First-principles data

crystal & space group & functional & result \\
\hline
Ge3 Sn1 & P3m1 & GFN1-xTB (tight binding) & volume of the conventional unit cell 209.8 Å³; number of formula units Z 2 \\
Cu4SnSb10 & R3m & DFT-LDA & cell volume (hexagonal axes, 45 atoms) 1369 Å³ \\
BiO₂ (bismuth dioxide) & C2/c & r2SCAN meta-GGA & cell volume 342.9 Å³; number of atoms in the cell 24 \\
Al1 Cd2 Cu1 Te4 & I4̄2m & DFT (PBEsol) & volume of the unit cell 482.8 Å³; number of atoms in the cell 16 \\
C1 Fe2 Ga2 Y1 & P4/mmm & r2SCAN meta-GGA & unit cell volume (6 atoms) 80.60 Å³ \\
Au1 Si1 Y1 & P6₃mc & r2SCAN meta-GGA & unit cell volume (6 atoms) 123.9 Å³ \\
Ti8C5 & R-3m & r2SCAN meta-GGA & cell volume V (hexagonal axes) 481.7 Å³; number of atoms in the cell 39; volume per atom 12.35 Å³ \\
Ba1 Sr1 & Fd3̄m & HSE06 hybrid DFT & cell volume V (16 atoms) 987.9 Å³ \\
Mo2 O8 Rb1 V1 & P3̄m1 & r2SCAN+U & unit-cell volume 210.6 Å³; number of formula units Z 1 \\
Hg5 Se7 Zn2 & I4̄m2 & r2SCAN meta-GGA & volume of the conventional unit cell 768.4 Å³; number of atoms in the cell 28 \\
pyrite-type tin dioxide & - & DFT-LDA & cell volume V 133.6 Å³; number of atoms in the cell 12; volume per atom 11.13 Å³ \\
Ag1 Cu1 O8 S2 & R3̄ & r2SCAN+U & conventional cell volume (hexagonal axes, 36 atoms) 411.1 Å³; volume per atom 11.42 Å³ \\